Calculated properties

We ran GGA-PBE on AlCrO2(OH)2 (Pmc21) and found that its unit cell volume is 126.7 Å³ and its number of atoms in the cell is 16.